First-principles data

When Ca2Co2Si2C [C2/m] is calculated with r2SCAN meta-GGA, the Ca 3d projected DOS at the Fermi level (states/eV per Ca atom) is 0.25, the Co 3d projected DOS at the Fermi level (states/eV per Co atom) is 0.58, the Si 3p projected DOS at the Fermi level (states/eV per Si atom) is 0.27 and the C 2p projected DOS at the Fermi level (states/eV per C atom) is 0.26.

When Ca₃Cu₂Ga₄ [C2/m] is calculated with r2SCAN meta-GGA, the Ca 3d projected DOS at the Fermi level (states/eV per Ca atom) is 0.41, the Cu 3d projected DOS at the Fermi level (states/eV per Cu atom) is 0.11, the Ga 4s projected DOS at the Fermi level (states/eV per Ga atom) is 0.038 and the Ga 4p projected DOS at the Fermi level (states/eV per Ga atom) is 0.60.

When Ba₅I₄Tl [I4/m] is calculated with r²SCAN+rVV10, the Tl 6s projected DOS at the Fermi level (states/eV per Tl atom) is 0.002, the Tl 6p projected DOS at the Fermi level (states/eV per Tl atom) is 0.37, the Ba 5d projected DOS at the Fermi level (states/eV per Ba atom) is 0.51 and the I 5p projected DOS at the Fermi level (states/eV per I atom) is 0.029.

When BIn₂OY₆ [Fm-3m] is calculated with r2SCAN meta-GGA, the Y 4d projected DOS at the Fermi level (states/eV per Y atom) is 0.54, the In 5s projected DOS at the Fermi level (states/eV per In atom) is 0.001, the In 5p projected DOS at the Fermi level (states/eV per In atom) is 0.018, the B 2p projected DOS at the Fermi level (states/eV per B atom) is 0.039 and the O 2p projected DOS at the Fermi level (states/eV per O atom) is 0.019.

When AuLaZn₂ [Cmcm] is calculated with r2SCAN meta-GGA, the La 5d projected DOS at the Fermi level (states/eV per La atom) is 1.10, the La 4f projected DOS at the Fermi level (states/eV per La atom) is 0.12, the Au 5d projected DOS at the Fermi level (states/eV per Au atom) is 0.063 and the Zn 3d projected DOS at the Fermi level (states/eV per Zn atom) is 0.009.

When Pd8ZnP2 [C2/m] is calculated with r2SCAN meta-GGA, the Pd 4d projected DOS at the Fermi level (states/eV per Pd atom) is 0.23, the Zn 3d projected DOS at the Fermi level (states/eV per Zn atom) is 0.007 and the P 3p projected DOS at the Fermi level (states/eV per P atom) is 0.36.

We ran r²SCAN+rVV10 on Br₁₂La₇Pt [R-3] and found that its La 5d projected DOS at the Fermi level (states/eV per La atom) is 0.49, its La 4f projected DOS at the Fermi level (states/eV per La atom) is 0.068, its Pt 5d projected DOS at the Fermi level (states/eV per Pt atom) is 0.11 and its Br 4p projected DOS at the Fermi level (states/eV per Br atom) is 0.023.

We ran r2SCAN meta-GGA on Co₄GaSi₃Sr₂ [P4mm] and found that its Sr 4d projected DOS at the Fermi level (states/eV per Sr atom) is 0.23, its Co 3d projected DOS at the Fermi level (states/eV per Co atom) is 0.48, its Ga 4s projected DOS at the Fermi level (states/eV per Ga atom) is 0.037, its Ga 4p projected DOS at the Fermi level (states/eV per Ga atom) is 0.26 and its Si 3p projected DOS at the Fermi level (states/eV per Si atom) is 0.22.

We ran r2SCAN meta-GGA on B₃NTi₃ [Cmcm] and found that its Ti 3d projected DOS at the Fermi level (states/eV per Ti atom) is 0.56, its B 2p projected DOS at the Fermi level (states/eV per B atom) is 0.052 and its N 2p projected DOS at the Fermi level (states/eV per N atom) is 0.050.

When BSnY₃ [Pm-3m] is calculated with r2SCAN meta-GGA, the Y 4d projected DOS at the Fermi level (states/eV per Y atom) is 0.31, the Sn 5s projected DOS at the Fermi level (states/eV per Sn atom) is 0.002, the Sn 5p projected DOS at the Fermi level (states/eV per Sn atom) is 0.048 and the B 2p projected DOS at the Fermi level (states/eV per B atom) is 0.26.

When TaNi15Zn4 [P4/mmm] is calculated with r2SCAN meta-GGA, the Ta 5d projected DOS at the Fermi level (states/eV per Ta atom) is 0.27, the Ni 3d projected DOS at the Fermi level (states/eV per Ni atom) is 0.58 and the Zn 3d projected DOS at the Fermi level (states/eV per Zn atom) is 0.018.

When Cu6Zn5Si [Cmmm] is calculated with r2SCAN meta-GGA, the Cu 3d projected DOS at the Fermi level (states/eV per Cu atom) is 0.055, the Zn 3d projected DOS at the Fermi level (states/eV per Zn atom) is 0.005 and the Si 3p projected DOS at the Fermi level (states/eV per Si atom) is 0.24.

We ran r²SCAN+rVV10 on Nb7Te12 [C2/m] and found that its Nb 4d projected DOS at the Fermi level (states/eV per Nb atom) is 1.06, its Te 5s projected DOS at the Fermi level (states/eV per Te atom) is 0.010 and its Te 5p projected DOS at the Fermi level (states/eV per Te atom) is 0.18.

When BiSe₂Y₄ [Cmcm] is calculated with r²SCAN+rVV10, the Y 4d projected DOS at the Fermi level (states/eV per Y atom) is 0.66, the Bi 6s projected DOS at the Fermi level (states/eV per Bi atom) is 0.013, the Bi 6p projected DOS at the Fermi level (states/eV per Bi atom) is 0.048 and the Se 4p projected DOS at the Fermi level (states/eV per Se atom) is 0.047.

We ran r²SCAN+rVV10 on BaLa3S4 [P63/mmc] and found that its Ba 5d projected DOS at the Fermi level (states/eV per Ba atom) is 0.44, its La 5d projected DOS at the Fermi level (states/eV per La atom) is 0.80, its La 4f projected DOS at the Fermi level (states/eV per La atom) is 0.18 and its S 3p projected DOS at the Fermi level (states/eV per S atom) is 0.056.

When AuPt₅Y₆ [Cmmm] is calculated with r2SCAN meta-GGA, the Y 4d projected DOS at the Fermi level (states/eV per Y atom) is 0.56, the Pt 5d projected DOS at the Fermi level (states/eV per Pt atom) is 0.22 and the Au 5d projected DOS at the Fermi level (states/eV per Au atom) is 0.095.